Computed values

When cubic Al₃Ag (space group Pm3̄m, No. 221) is calculated with PET-OMAD-S (machine-learned potential), the cell volume (4 atoms) is 65.36 Å³. We ran r2SCAN+D3(BJ) on hexagonal RbMo₃Se₃ (space group P6₃/m, No. 176) and found that its conventional cell volume (Z = 2) is 330.8 Å³ and its volume per atom is 23.63 Å³. We ran r2SCAN meta-GGA on orthorhombic NbRuAs (space group Pnma, No. 62) and found that its conventional cell volume is 183.7 Å³, its number of formula units Z is 4 and its volume per atom is 15.31 Å³. When In3GaTeSeS2 (space group Pm) is calculated with DFT-LDA, the unit cell volume (8 atoms) is 191.4 Å³ and the volume per atom is 23.93 Å³. When triclinic Cu₂InBTe₂Se₂ (space group P1, No. 1) is calculated with PET-MAD-S 1.6 (machine-learned potential), the unit cell volume (Z = 1) is 184.5 Å³ and the volume per atom is 23.07 Å³. When rhombohedral Ni (nickel) (space group R3̄m, No. 166) is calculated with HSE12s (remark: doubtful), the cell volume (hexagonal axes, 9 atoms) is 111.3 Å³. When CsCu2Cl2I (space group P21/m) is calculated with MACE-MPA-0 (machine-learned potential), the unit cell volume (12 atoms) is 377.3 Å³. We ran MACE-MPA-0 (machine-learned potential) on tetragonal TaGeSi (space group I4mm, No. 107) and found that its cell volume (Z = 2) is 92.90 Å³ and its volume per atom is 15.48 Å³.